Calculated properties

Formula; Symmetry; System; Method; Remark; Result; measured
Y₄MgRu₂Zn; #166; -; r2SCAN; -; bulk modulus 84 GPa; -
Sc₂O₂S; #194; -; derived from r2SCAN and from AFQMC on cohesion (with the RPA's size correction); -; cohesive energy per volume by AFQMC 0.489 eV/Å³; -
LaPtSiN; P4/nmm; -; r2SCAN; -; calculated band gap with spin-orbit coupling 0.00 eV; -
Zn(0001) on Re-ended ReB2(0001) (rhenium diboride structure); -; -; r2SCAN+rVV10; -; "work of separation 3.06 J/m²; work of adhesion (at most twice the metal's surface energy) 1.15 J/m²; contact angle 0 degrees; spacing 2.28 Å"; -
K2ZnGeS4; I-4; -; r2SCAN+rVV10; -; "energy above hull 23 meV/atom; cohesive energy 3.54 eV/atom; density 2.92 g/cm³"; -
YRh₂NiB; #123; uniaxially strained by +2% along [100], zero transverse strain; r2SCAN-L; -; "density of states within about 0.2 eV of the Fermi level 0.071 states/eV per atom; energy relative to the unstrained cell 5.143 meV/atom; uniaxial stress, positive in tension 5.980 GPa"; -
Fe₂Co₂Ge; -; (0001) film, thickness ≈ 12 Å, indices referred to the ordered cell, Mn substituted for the outermost Fe; PBEsol; -; "mean distance to the nearest neighbour 2.388 Å; height between the outermost atoms 11.46 Å; distance from a replaced site to the nearest atom of the rest of the film 2.476 Å"; -
Sr₂Pb₂CuFeO₆; #30; -; r2SCAN+U; -; "mean Bader basin volume (Sr) 16.3 Å³; mean Bader basin volume (Pb) 23.5 Å³; mean Bader basin volume (Cu) 16.1 Å³; mean Bader basin volume (Fe) 7.4 Å³; mean Bader basin volume (O) 13.9 Å³"; -
Ba₅LaPd₄; #12; -; r2SCAN; -; formation energy -0.5 eV/atom; -
Hf₂WO₄(PO₄)₂; #60; -; r2SCAN; -; "electrons per atom (filled shells, Hf 5d) 1.7; band centre from the valence band top (filled shells, Hf 5d) -3.70 eV; electrons per atom (filled shells, W 5d) 3.1; band centre from the valence band top (filled shells, W 5d) -4.14 eV; electrons per atom (filled shells, P 3p) 1.0; band centre from the valence band top (filled shells, P 3p) -4.93 eV"; -
Cd₂GeO₄; #70; -; r2SCAN; -; "electron mass (along c) 0.23 m_e; electron mass (along b) 0.26 m_e; electron mass (along a) 0.26 m_e"; Cd2GeO4 (amorphous): electron mass = 0.33 m_e
CaMgO₂; #31; -; r2SCAN; -; volume 13 Å³/atom; -
Cd₂HgSSe₂; #156; (112̄0) surface, 8.5 Å thick layer; PBEsol; -; surface electron affinity 4.5 eV; -
Pt₃Au₂; #164; biaxially strained by +2% in the (112̄0) plane; PBEsol; -; lowest optical phonon at the zone centre (negative if imaginary) 19.92 cm⁻¹; -
BaAu₂SbAs; #11; -; r2SCAN+rVV10; -; "quadrupole coupling size (Sb) 93.3 MHz; highest NQR line (Sb) 26.3 MHz; field gradient Vzz (As) -12.9 ×10²¹ V/m²; field gradient's asymmetry (As) 0.31; quadrupole coupling size (As) 97.3 MHz; highest NQR line (As) 49.4 MHz"; -
BaCaZnTe3; Cmcm; electrons; HSE06+SOC; -; "Seebeck coefficient at 600 K (doping 1e+18 per cm³) -477 μV/K; Seebeck coefficient at 600 K (doping 1e+19 per cm³) -283 μV/K; Seebeck coefficient at 600 K (doping 1e+20 per cm³) -117 μV/K"; -
LiLaS₂; #164; -; SCAN0; -; calculated band gap 4.0 eV; -
bridgmanite (MgSiO₃); #62; P_Si defect; r2SCAN with HSE06 band edges; -; emission width at 300 K (hole capture at charge -1) 0.93 eV; -
CaPt₂Zn₃; #191; -; PBEsol; -; "lowest optical phonon at the zone centre (negative if imaginary) 88.30 cm⁻¹; resistivity from phonons at 300 K (in the basal plane) 15.73 μΩ cm; resistivity from phonons at 300 K (along c) 5.035 μΩ cm; electron-phonon coupling constant λ 0.314; electrons' mean free path at 300 K 12.63 nm"; -
TiNbNi; #70; -; r2SCAN; -; "site moments (Ti) 0.22 μB; site moments (Nb) -0.07 μB; site moments (Ni) -0.04 μB"; -
GaMo4Se8; F-43m; -; r2SCAN; "has imaginary modes; without LO-TO splitting"; highest zone-center phonon frequency 343 cm-1; -
W₂CoPtNi₂; #99; -; v2-sregTM; -; net magnetic moment 0.2 μB/atom; -
SrBeSbH; #156; -; HISS+SOC; -; calculated band gap 2.0 eV; -
fergusonite LaNbO₄; -; Nbᵢ defect; HSE06; -; "transition level above valence band (+5/+4) 2.34 eV; transition level below conduction band (+5/+4) 3.03 eV; transition level above valence band (+4/+3) 2.66 eV; transition level below conduction band (+4/+3) 2.71 eV; transition level above valence band (+3/+2) 3.27 eV; transition level below conduction band (+3/+2) 2.10 eV"; -